With r2SCAN+D4, we obtain for Ga₂SiS [I4̄2d, No. 122] a cell volume (Z = 4) of 340.0 Å³.

Calculations on MgSe [R3m] with PBEsol+D3(BJ) yield a cell volume (hexagonal axes) of 468.3 Å³ and a number of formula units Z of 9.

With PET-MAD-S 1.6 (machine-learned potential), we obtain for Mg₂Hg₃SeTe₄ [Imm2, No. 44] a cell volume (20 atoms) of 671.9 Å³.

Calculations on PbCdSeTe [P4̄m2, No. 115] with r2SCAN yield a cell volume of 300.8 Å³ and a number of atoms in the cell of 8.